Simulation summary

crystal  symmetry  functional  photon energy hν at the 1 per micron onset of direct absorption [eV]  theoretical absorption onset energy minus bandgap [eV]  photon energy hν at the 10 per micron onset of direct absorption [eV]  α_direct at λ = 589 nm [per μm]  theoretical maximum power conversion efficiency of a 0.5 μm thick solar cell from direct absorption [%]
Cs2B12I12  R-3  r²SCAN+rVV10 shifted to the HSE06 gap  3.32  0.66  5.54  0.00  2.2
RbCaGeBr5  C2/c  r²SCAN+rVV10 shifted to the HSE06 gap  4.11  0.07  4.26  0.00  0.0